Computed values

According to r²SCAN+D3(BJ), LiS₈ [P1̄] (at 6 GPa) has a lowest Γ-point phonon frequency excluding acoustic modes (imaginary reported as negative) of 63.45 cm⁻¹.
According to DFT-PBEsol, cobalt disilicide [I4/mcm] (at 3 GPa) has a lowest Γ-point phonon frequency excluding acoustic modes (imaginary reported as negative) of 177.9 cm⁻¹.
According to DFT-PBEsol, Mg3HgO4 [Pmm2] has a lowest Γ-point phonon frequency excluding acoustic modes (imaginary reported as negative) of 31.05 cm⁻¹.
According to DFT-r2SCAN, ScBiO₄ [Cmmm] has a lowest Γ-point phonon frequency excluding acoustic modes (imaginary reported as negative) of 104.0 cm⁻¹, a lattice thermal conductivity (κ_xx + κ_yy + κ_zz)/3 at 300 K of 23.02 W/mK and a κ_l,avg (300 K, no isotope scattering) of 23.04 W/mK.
According to PET-MAD-S 1.6 (machine-learned potential), Ba₂SrZn [P4/mmm] has a lowest Γ-point phonon frequency excluding acoustic modes (imaginary reported as negative) of 47.99 cm⁻¹.
According to rev-vdW-DF2, TiRhAg₂ [I4/mmm] has a lowest Γ-point phonon frequency excluding acoustic modes (imaginary reported as negative) of 58.69 cm⁻¹.
According to DFT-HSE06, NaLi₂F₃ [I4/mmm] has a lowest Γ-point phonon frequency excluding acoustic modes (imaginary reported as negative) of -60.90 cm⁻¹.
At the PET-OMat-S (machine-learned potential) level, Nb₂ZnC [P6₃/mmc] ((101̄0) plane strained biaxially by +2%) shows a lowest Γ-point phonon frequency excluding acoustic modes (imaginary reported as negative) of 52.63 cm⁻¹.